{"compound": "LiInSeS", "space_group": "F-43m", "system": "bands: hse06, direction: fastest, kelvin: 300, field: 100, length: 50", "method": "ensemble Monte Carlo (on r2SCAN's valleys corrected by HSE06)", "μe along the field (Monte Carlo) [cm²/Vs]": 84}
{"compound": "MgBe5As2Se3", "space_group": "Imm2", "system": "bands: hse06, direction: fastest, kelvin: 300, field: 100, length: 50", "method": "ensemble Monte Carlo (on r2SCAN's valleys corrected by HSE06)", "μe along the field (Monte Carlo) [cm²/Vs]": 340}
{"compound": "LiIn2Al3S8", "space_group": "Imm2", "system": "bands: hse06, direction: fastest, kelvin: 300, field: 100, length: 50", "method": "ensemble Monte Carlo (on r2SCAN's valleys corrected by HSE06)", "μe along the field (Monte Carlo) [cm²/Vs]": 200}